- Ti2ZrRuN4 in P-6m2: r2SCAN+SOC conventional cell volume 83.96 Å³, number of atoms in the cell 8
- aluminum monosulfide in P6_3/mmc, no. 194: r²SCAN conventional cell volume 181.8 Å³, number of atoms in the cell 8
- AgCu3Mg2Ca6 in I4mm, no. 107: PET-OMat-S (machine-learned potential) conventional cell volume (24 atoms) 621.7 Å³
- Ba2SnTaO6 in I4/m: r²SCAN conventional cell volume 298.4 Å³, number of atoms in the cell 20
- Al2B2N3P in P3m1, no. 156: PBE+D3(BJ) conventional cell volume (Z = 1) 90.64 Å³
- CuTeF6 in Fm-3m: r2SCAN+D3(BJ) conventional cell volume 533.4 Å³, number of atoms in the cell 32
- Nb3Ti2HfN6 in C2/m, no. 12: SevenNet-0 (machine-learned potential) conventional cell volume (Z = 2) 257.7 Å³
- Fe2NF in R-3m, no. 166: PBEsol conventional cell volume (hexagonal axes, 12 atoms) 123.3 Å³